r2SCAN+rVV10 run on rhombohedral Ba2AuN in R-3m finished: pressure derivative of the band gap = -32.9 meV/GPa, calculated ∂Eg/∂(ln V) = 1.40 eV, calculated V(∂Eg^dir/∂V) = 1.00 eV, bulk modulus of elasticity = 42.7 GPa
DFT-r2SCAN run on scheelite-type rubidium periodate finished: pressure derivative of the band gap = -4.5 meV/GPa, calculated ∂Eg/∂(ln V) = 0.10 eV, calculated V(∂Eg^dir/∂V) = 0.12 eV, bulk modulus of elasticity = 22.8 GPa